Calculated properties

Q: What does HSE06 with spin–orbit coupling give for p-type transport in LiNbO3-type LiTaO3?
A: The absolute Seebeck coefficient S(T = 600 K) at doping level N = 1e+18 cm⁻³ is 833 μV/K, the absolute Seebeck coefficient S(T = 600 K) at doping level N = 1e+19 cm⁻³ is 635 μV/K, the absolute Seebeck coefficient S(T = 600 K) at doping level N = 1e+20 cm⁻³ is 438 μV/K and the absolute Seebeck coefficient S(T = 600 K) at doping level N = 1e+21 cm⁻³ is 247 μV/K.

Q: What does r2SCAN with spin–orbit coupling give for electron carriers in BaGa2O3S (Imm2, #44)?
A: The absolute Seebeck coefficient S(T = 600 K) at doping level N = 1e+18 cm⁻³ is -454 μV/K, the absolute Seebeck coefficient S(T = 600 K) at doping level N = 1e+19 cm⁻³ is -260 μV/K and the absolute Seebeck coefficient S(T = 600 K) at doping level N = 1e+20 cm⁻³ is -98 μV/K.

Task: estimate the r2SCAN with spin–orbit coupling result for p-type transport in BaGe2O5 (Cmce, #64).
Answer: absolute Seebeck coefficient S(T = 600 K) at doping level N = 1e+18 cm⁻³ 737 μV/K, absolute Seebeck coefficient S(T = 600 K) at doping level N = 1e+19 cm⁻³ 539 μV/K, absolute Seebeck coefficient S(T = 600 K) at doping level N = 1e+20 cm⁻³ 341 μV/K and absolute Seebeck coefficient S(T = 600 K) at doping level N = 1e+21 cm⁻³ 147 μV/K

Task: estimate the HSE06 with spin–orbit coupling result for electron carriers in Ba3Sc2O6 (I4/mmm, #139).
Answer: absolute Seebeck coefficient S(T = 600 K) at doping level N = 1e+18 cm⁻³ -599 μV/K, absolute Seebeck coefficient S(T = 600 K) at doping level N = 1e+19 cm⁻³ -400 μV/K, absolute Seebeck coefficient S(T = 600 K) at doping level N = 1e+20 cm⁻³ -203 μV/K and absolute Seebeck coefficient S(T = 600 K) at doping level N = 1e+21 cm⁻³ -40 μV/K

Q: What does r2SCAN with spin–orbit coupling give for p-type transport in TmNbO4 (C2/c, #15)?
A: The absolute Seebeck coefficient S(T = 600 K) at doping level N = 1e+18 cm⁻³ is 748 μV/K, the absolute Seebeck coefficient S(T = 600 K) at doping level N = 1e+19 cm⁻³ is 550 μV/K, the absolute Seebeck coefficient S(T = 600 K) at doping level N = 1e+20 cm⁻³ is 354 μV/K and the absolute Seebeck coefficient S(T = 600 K) at doping level N = 1e+21 cm⁻³ is 178 μV/K.

Task: estimate the r2SCAN with spin–orbit coupling result for electron carriers in SrSF (Cmce, #64).
Answer: absolute Seebeck coefficient S(T = 600 K) at doping level N = 1e+18 cm⁻³ -786 μV/K, absolute Seebeck coefficient S(T = 600 K) at doping level N = 1e+19 cm⁻³ -588 μV/K, absolute Seebeck coefficient S(T = 600 K) at doping level N = 1e+20 cm⁻³ -389 μV/K and absolute Seebeck coefficient S(T = 600 K) at doping level N = 1e+21 cm⁻³ -185 μV/K

Q: What does HSE06 with spin–orbit coupling give for p-type transport in scheelite-type NaTcO4 (I4_1/a, #88)?
A: The absolute Seebeck coefficient S(T = 600 K) at doping level N = 1e+18 cm⁻³ is 845 μV/K, the absolute Seebeck coefficient S(T = 600 K) at doping level N = 1e+19 cm⁻³ is 647 μV/K, the absolute Seebeck coefficient S(T = 600 K) at doping level N = 1e+20 cm⁻³ is 449 μV/K and the absolute Seebeck coefficient S(T = 600 K) at doping level N = 1e+21 cm⁻³ is 255 μV/K.

Task: estimate the r2SCAN with spin–orbit coupling result for holes in Bi3ScS6 (R-3) (remark: The undoped crystal's own electrons and holes change the coefficient by 10 μV/K or more up to 10¹⁸ per cm³ at 900 K, and the second set's often at heavier doping and lower temperature too. Those values hang on the gap, and on giving electrons and holes the same relaxation time. r2SCAN usually makes a gap too narrow. HSE06 gives these bands a gap of 1.78 eV).
Answer: absolute Seebeck coefficient S(T = 600 K) at doping level N = 1e+18 cm⁻³ 741 μV/K, absolute Seebeck coefficient S(T = 600 K) at doping level N = 1e+19 cm⁻³ 543 μV/K, absolute Seebeck coefficient S(T = 600 K) at doping level N = 1e+20 cm⁻³ 344 μV/K and absolute Seebeck coefficient S(T = 600 K) at doping level N = 1e+21 cm⁻³ 147 μV/K

Task: estimate the HSE06 with spin–orbit coupling result for electrons in MgGaRhO4 (Imma).
Answer: absolute Seebeck coefficient S(T = 600 K) at doping level N = 1e+18 cm⁻³ -509 μV/K, absolute Seebeck coefficient S(T = 600 K) at doping level N = 1e+19 cm⁻³ -314 μV/K, absolute Seebeck coefficient S(T = 600 K) at doping level N = 1e+20 cm⁻³ -145 μV/K and absolute Seebeck coefficient S(T = 600 K) at doping level N = 1e+21 cm⁻³ -91 μV/K

Q: What does HSE06 with spin–orbit coupling give for p-type transport in InAlSb2 (P-4m2, #115)?
A: The absolute Seebeck coefficient S(T = 600 K) at doping level N = 1e+18 cm⁻³ is 494 μV/K, the absolute Seebeck coefficient S(T = 600 K) at doping level N = 1e+19 cm⁻³ is 306 μV/K and the absolute Seebeck coefficient S(T = 600 K) at doping level N = 1e+20 cm⁻³ is 149 μV/K.

Q: What does r2SCAN with spin–orbit coupling give for p-type transport in Cd3BeO4 (Pmn2_1, #31) (remark: The undoped crystal's own electrons and holes change the coefficient by 10 μV/K or more up to 10¹⁹ per cm³ at 900 K, and the second set's often at heavier doping and lower temperature too. Those values, of which some even have their sign reversed, hang on the gap, and on giving electrons and holes the same relaxation time. r2SCAN usually makes a gap too narrow. HSE06 gives these bands a gap of 1.84 eV)?
A: The absolute Seebeck coefficient S(T = 600 K) at doping level N = 1e+18 cm⁻³ is 736 μV/K, the absolute Seebeck coefficient S(T = 600 K) at doping level N = 1e+19 cm⁻³ is 541 μV/K, the absolute Seebeck coefficient S(T = 600 K) at doping level N = 1e+20 cm⁻³ is 349 μV/K and the absolute Seebeck coefficient S(T = 600 K) at doping level N = 1e+21 cm⁻³ is 186 μV/K.

Q: What does HSE06 with spin–orbit coupling give for p-type transport in rock-salt ScP?
A: The absolute Seebeck coefficient S(T = 600 K) at doping level N = 1e+18 cm⁻³ is -9 μV/K, the absolute Seebeck coefficient S(T = 600 K) at doping level N = 1e+19 cm⁻³ is -9 μV/K, the absolute Seebeck coefficient S(T = 600 K) at doping level N = 1e+20 cm⁻³ is -8 μV/K and the absolute Seebeck coefficient S(T = 600 K) at doping level N = 1e+21 cm⁻³ is 4 μV/K.

Task: estimate the r2SCAN with spin–orbit coupling result for electron carriers in LiCaGaN2 (P2_1/c, #14).
Answer: absolute Seebeck coefficient S(T = 600 K) at doping level N = 1e+18 cm⁻³ -448 μV/K, absolute Seebeck coefficient S(T = 600 K) at doping level N = 1e+19 cm⁻³ -259 μV/K, absolute Seebeck coefficient S(T = 600 K) at doping level N = 1e+20 cm⁻³ -141 μV/K and absolute Seebeck coefficient S(T = 600 K) at doping level N = 1e+21 cm⁻³ -91 μV/K

Q: What does r2SCAN with spin–orbit coupling give for holes in Ga7S10 (R32) (remark: The holes are so heavy that they may hop rather than move in bands, which the calculation assumes)?
A: The absolute Seebeck coefficient S(T = 600 K) at doping level N = 1e+18 cm⁻³ is 767 μV/K, the absolute Seebeck coefficient S(T = 600 K) at doping level N = 1e+19 cm⁻³ is 568 μV/K, the absolute Seebeck coefficient S(T = 600 K) at doping level N = 1e+20 cm⁻³ is 370 μV/K and the absolute Seebeck coefficient S(T = 600 K) at doping level N = 1e+21 cm⁻³ is 174 μV/K.

Task: estimate the HSE06 with spin–orbit coupling result for holes in Cd3(BO3)2 (Pnnm).
Answer: absolute Seebeck coefficient S(T = 600 K) at doping level N = 1e+18 cm⁻³ 664 μV/K, absolute Seebeck coefficient S(T = 600 K) at doping level N = 1e+19 cm⁻³ 466 μV/K, absolute Seebeck coefficient S(T = 600 K) at doping level N = 1e+20 cm⁻³ 273 μV/K and absolute Seebeck coefficient S(T = 600 K) at doping level N = 1e+21 cm⁻³ 116 μV/K

Task: estimate the HSE06 with spin–orbit coupling result for electrons in Cs2TeO3 (P321).
Answer: absolute Seebeck coefficient S(T = 600 K) at doping level N = 1e+18 cm⁻³ -704 μV/K, absolute Seebeck coefficient S(T = 600 K) at doping level N = 1e+19 cm⁻³ -506 μV/K, absolute Seebeck coefficient S(T = 600 K) at doping level N = 1e+20 cm⁻³ -310 μV/K and absolute Seebeck coefficient S(T = 600 K) at doping level N = 1e+21 cm⁻³ -128 μV/K

Task: estimate the HSE06 with spin–orbit coupling result for electron carriers in Sr5Sb3F (I4/mcm, #140).
Answer: absolute Seebeck coefficient S(T = 600 K) at doping level N = 1e+18 cm⁻³ -599 μV/K, absolute Seebeck coefficient S(T = 600 K) at doping level N = 1e+19 cm⁻³ -402 μV/K, absolute Seebeck coefficient S(T = 600 K) at doping level N = 1e+20 cm⁻³ -215 μV/K and absolute Seebeck coefficient S(T = 600 K) at doping level N = 1e+21 cm⁻³ -67 μV/K

Task: estimate the HSE06 result for electron carriers in DyMgIn (P-62m, #189).
Answer: absolute Seebeck coefficient S(T = 600 K) at doping level N = 1e+18 cm⁻³ -21 μV/K, absolute Seebeck coefficient S(T = 600 K) at doping level N = 1e+19 cm⁻³ -21 μV/K, absolute Seebeck coefficient S(T = 600 K) at doping level N = 1e+20 cm⁻³ -21 μV/K and absolute Seebeck coefficient S(T = 600 K) at doping level N = 1e+21 cm⁻³ -23 μV/K

Q: What does r2SCAN with spin–orbit coupling give for p-type transport in C10H24BrN2NaO5 (C2, #5) (remark: The holes are so heavy that they may hop rather than move in bands, which the calculation assumes)?
A: The absolute Seebeck coefficient S(T = 600 K) at doping level N = 1e+18 cm⁻³ is 797 μV/K, the absolute Seebeck coefficient S(T = 600 K) at doping level N = 1e+19 cm⁻³ is 598 μV/K, the absolute Seebeck coefficient S(T = 600 K) at doping level N = 1e+20 cm⁻³ is 399 μV/K and the absolute Seebeck coefficient S(T = 600 K) at doping level N = 1e+21 cm⁻³ is 196 μV/K.

Q: What does r2SCAN with spin–orbit coupling give for p-type transport in W3Te2Se4 (P-6m2, #187) (remark: The undoped crystal's own electrons and holes change the coefficient by 10 μV/K or more up to 10¹⁸ per cm³ at 600 K and up to 10¹⁹ at 900 K, and the second set's often at heavier doping and lower temperature too. Those values, of which some even have their sign reversed, hang on the gap, and on giving electrons and holes the same relaxation time. r2SCAN usually makes a gap too narrow. HSE06 gives these bands a gap of 0.77 eV)?
A: The absolute Seebeck coefficient S(T = 600 K) at doping level N = 1e+18 cm⁻³ is 280 μV/K, the absolute Seebeck coefficient S(T = 600 K) at doping level N = 1e+19 cm⁻³ is 315 μV/K, the absolute Seebeck coefficient S(T = 600 K) at doping level N = 1e+20 cm⁻³ is 139 μV/K and the absolute Seebeck coefficient S(T = 600 K) at doping level N = 1e+21 cm⁻³ is 93 μV/K.

Task: estimate the r2SCAN with spin–orbit coupling result for p-type transport in AgHg2AlS4 (I-42m, #121) (remark: The undoped crystal's own electrons and holes change the coefficient by 10 μV/K or more up to 10¹⁹ per cm³ at 900 K, and the second set's often at heavier doping and lower temperature too. Those values, of which some even have their sign reversed, hang on the gap, and on giving electrons and holes the same relaxation time. r2SCAN usually makes a gap too narrow. HSE06 gives these bands a gap of 1.55 eV).
Answer: absolute Seebeck coefficient S(T = 600 K) at doping level N = 1e+18 cm⁻³ 774 μV/K, absolute Seebeck coefficient S(T = 600 K) at doping level N = 1e+19 cm⁻³ 582 μV/K, absolute Seebeck coefficient S(T = 600 K) at doping level N = 1e+20 cm⁻³ 384 μV/K and absolute Seebeck coefficient S(T = 600 K) at doping level N = 1e+21 cm⁻³ 189 μV/K

Task: estimate the HSE06 with spin–orbit coupling result for p-type transport in RbCa2Ta3O10 (P4/mmm, #123).
Answer: absolute Seebeck coefficient S(T = 600 K) at doping level N = 1e+18 cm⁻³ 789 μV/K, absolute Seebeck coefficient S(T = 600 K) at doping level N = 1e+19 cm⁻³ 590 μV/K, absolute Seebeck coefficient S(T = 600 K) at doping level N = 1e+20 cm⁻³ 391 μV/K and absolute Seebeck coefficient S(T = 600 K) at doping level N = 1e+21 cm⁻³ 188 μV/K

Task: estimate the r2SCAN with spin–orbit coupling result for electron carriers in Ag2InGaTe2Se2 (C2, #5) (remark: The undoped crystal's own electrons and holes change the coefficient by 10 μV/K or more up to 10¹⁸ per cm³ at 900 K, and the second set's often at heavier doping and lower temperature too. Those values hang on the gap, and on giving electrons and holes the same relaxation time. r2SCAN usually makes a gap too narrow. HSE06 gives these bands a gap of 0.99 eV).
Answer: absolute Seebeck coefficient S(T = 600 K) at doping level N = 1e+18 cm⁻³ -272 μV/K and absolute Seebeck coefficient S(T = 600 K) at doping level N = 1e+19 cm⁻³ -115 μV/K

Task: estimate the r2SCAN with spin–orbit coupling result for electron carriers in YAlWO6 (P-31c, #163).
Answer: absolute Seebeck coefficient S(T = 600 K) at doping level N = 1e+18 cm⁻³ -648 μV/K, absolute Seebeck coefficient S(T = 600 K) at doping level N = 1e+19 cm⁻³ -450 μV/K, absolute Seebeck coefficient S(T = 600 K) at doping level N = 1e+20 cm⁻³ -261 μV/K and absolute Seebeck coefficient S(T = 600 K) at doping level N = 1e+21 cm⁻³ -117 μV/K